First-principles data

HSE06 predicts that Ga-site vanadium in Ga$_7$AlSb$_8$ (F$\bar{4}$3m, no. 216) (site 24g at 0.0 0.25 0.25) has a transition level above valence band (0/-1) of 0.66 eV and a transition level below conduction band (0/-1) of 0.27 eV.

HSE06 predicts that CaDy$_2$S$_4$ (I$\bar{4}$2d, no. 122) has a density of 5.62 g/cm³ and an energy above competing phases of 41 meV/atom.

r2SCAN gives Mg$_3$RhPd$_2$Ga$_3$ (P$\bar{6}$2m, no. 189) a nearest neighbours (Rh–Ga) of 2.57 Å, a nearest neighbours (Pd–Ga) of 2.65 Å and a nearest neighbours (Mg–Pd) of 2.75 Å.

r2SCAN predicts that Hf$_2$Be$_{17}$ (R$\bar{3}$m, no. 166) has an electrons per atom (filled shells, Hf 5d) of 2.9 and a band centre from the Fermi level (filled shells, Hf 5d) of -2.40 eV.

r2SCAN gives Ti$_4$NbFe (C2/m, no. 12) a states at the Fermi level per eV per atom of its element (Ti 3d) of 0.94, a states at the Fermi level per eV per atom of its element (Nb 4d) of 0.81 and a states at the Fermi level per eV per atom of its element (Fe 3d) of 0.36.

PBEsol gives a neutral N-on-Al antisite defect (site 1 of 4) in GaAl$_4$N$_5$ (Cm, no. 8) (50-atom cell, from the pure elements) (remark: doubtful) a formation energy of 9.46 eV.

HSE06+BSE gives Rb3RhH6 (Fm-3m) (-2.4% uniaxial strain along [110]) a refractive index at 589 nm with excitons of 2.001.

r2SCAN with HSE06 band edges predicts that a H interstitial in ZnAlAsSe (R3m, no. 160) (in the growth that favours it most) has a formation energy with Fermi level at valence band top (charge +1) of 0.68 eV and a formation energy with Fermi level at valence band top (charge -1) of 3.44 eV.